Q: What does SevenNet-0 (machine-learned potential) give for NbNF (Pmn21)?
A: The volume of the unit cell (6 atoms) is 79.76 Å³ and the volume per atom is 13.29 Å³.

Q: What does MACE-MPA-0 (machine-learned potential) give for Sc2CoGa (P4/mmm)?
A: The unit cell volume (Z = 1) is 68.00 Å³.

Q: What does r2SCAN give for ZrGa2Al (I4/mmm)?
A: The cell volume (16 atoms) is 271.5 Å³.

Task: estimate the r2SCAN result for Fe8Rh3Pd (P4/mmm).
Answer: volume of the conventional unit cell (Z = 1) 155.3 Å³

Task: estimate the r2SCAN result for MgGe2O5 (C2/c).
Answer: conventional cell volume 338.2 Å³ and number of atoms in the cell 32

Q: What does PBE give for NaBiO2 (C2/c)?
A: The cell volume V is 258.4 Å³, the number of formula units Z is 4 and the volume per atom is 16.15 Å³.

Q: What does SevenNet-l3i5 (machine-learned potential) give for Na2SiO3 (disodium metasilicate) (Cmc21)?
A: The volume of the unit cell (Z = 4) is 319.1 Å³ and the volume per atom is 13.30 Å³.

Task: estimate the HSE12s+SOC result for ZrIrPtZn (I-4m2).
Answer: conventional cell volume (Z = 2) 126.2 Å³

Task: estimate the r2SCAN result for BaPbTe2 (R-3m).
Answer: volume of the conventional unit cell (hexagonal axes) 473.1 Å³ and number of atoms in the cell 12

Q: What does rSCAN give for HfCu3 (Pm-3m)?
A: The unit cell volume is 57.59 Å³ and the number of atoms in the cell is 4.

Q: What does PET-OMat-S (machine-learned potential) give for Ba2MnZn2As2O2 (I4/mmm)?
A: The conventional cell volume (Z = 2) is 364.1 Å³ and the volume per atom is 20.23 Å³.

Q: What does r2SCAN give for BeZnTe2 (P-4m2)?
A: The volume of the conventional unit cell (Z = 1) is 102.1 Å³.

Task: estimate the r2SCAN+D3(BJ) result for tetragonal bismuthyl bromide (P4/nmm).
Answer: volume of the unit cell 125.7 Å³, number of atoms in the cell 6 and volume per atom 20.94 Å³

Q: What does LDA give for PbHgS2 (P3m1)?
A: The volume of the unit cell is 113.9 Å³ and the number of formula units Z is 1.

Q: What does r2SCAN give for Cs2KLaF6 (Fm-3m)?
A: The volume of the unit cell (40 atoms) is 915.2 Å³.

Q: What does PBE0 give for Cs2PtF6 (caesium hexafluoroplatinate(IV)) (P-3m1)?
A: The volume of the conventional unit cell (Z = 1) is 177.2 Å³.